Calculated properties

[AM05] MgCdZnTe3 (No. 3): unit cell volume (6 atoms) = 171.0 Å³, volume per atom = 28.50 Å³
[vdW-DF3-opt2] bixbyite gadolinium oxide: unit cell volume (Z = 16) = 1255 Å³, volume per atom = 15.69 Å³
[r²SCAN] Sc6As2PSb3 (No. 12): unit cell volume (24 atoms) = 540.6 Å³
[HSE] SrCaAgIO6 (No. 7): unit cell volume = 278.4 Å³, number of formula units Z = 2